Simulation summary

Task: estimate the r²SCAN+U result for CoCu2B2O6 (space group P21/c, monoclinic).
Answer: B_0 117 GPa

Q: What does r2SCAN give for ScRu6Ga5 (space group Cmmm)?
A: The B_0 is 204 GPa.

Q: What does r²SCAN+rVV10 give for Mg5Ca3F16 (space group P21/c, monoclinic)?
A: The B_0 is 72 GPa.

Task: estimate the r2SCAN result for Ir3RuY2Si4 (space group P-4m2, tetragonal).
Answer: B_0 188 GPa

Task: estimate the r2SCAN result for Sn2Rh3Mg2 (space group R3m, rhombohedral).
Answer: B_0 129 GPa

Q: What does r2SCAN give for Ga9Pd2Mg3 (space group Immm, orthorhombic)?
A: The B_0 is 83 GPa.

Q: What does PET-OMat-S+D3(BJ) (machine-learned potential) give for MnCaF6 (space group P312, trigonal)?
A: The B_0 is 44 GPa.

Q: What does r²SCAN+U give for CrBe19O20 (space group P-4m2, tetragonal)?
A: The B_0 is 221 GPa.

Task: estimate the r2SCAN result for Cs2TaBr6 (space group Fm-3m).
Answer: B_0 12 GPa

Task: estimate the r²SCAN+rVV10 result for AuCuTe4 (space group P2/c, monoclinic).
Answer: B_0 40 GPa

Q: What does rVV10 give for Cu3ZnO4 (space group Pmm2, orthorhombic) (remark: doubtful)?
A: The B_0 is 83 GPa.

Q: What does r2SCAN give for Bi2RhCoZr2 (space group Pm, monoclinic)?
A: The B_0 is 132 GPa.